When C$_{10}$H$_{14}$N$_{2}$O$_{5}$ in P1 is calculated with r2SCAN+rVV10, the cell volume V is 523.9 Å³ and the number of formula units Z is 2. When NbNi2Al8 in Immm is calculated with r2SCAN+rVV10, the cell volume is 323.0 Å³, the number of formula units Z is 2 and the volume per atom is 14.68 Å³. We ran PBE on CNTi$_{2}$ in P3m1 and found that its unit-cell volume (12 atoms) is 118.5 Å³. We ran PBEsol on SiC2N4 in Pn-3m and found that its unit cell volume (Z = 2) is 296.8 Å³ and its volume per atom is 21.20 Å³. When Mg$_{4}$MnSTe$_{4}$ in I-4 is calculated with PET-OMat-S (machine-learned potential), the unit cell volume (Z = 2) is 626.1 Å³. When FeNi in P-6m2 is calculated with r2SCAN, the volume of the unit cell (Z = 1) is 22.24 Å³. When MoPd4Ag in Pmmm is calculated with r2SCAN, the unit cell volume (Z = 1) is 91.74 Å³. When BaHSn$_{2}$ in P3m1 is calculated with r2SCAN+rVV10, the unit cell volume is 109.2 Å³, the number of formula units Z is 1 and the volume per atom is 27.30 Å³.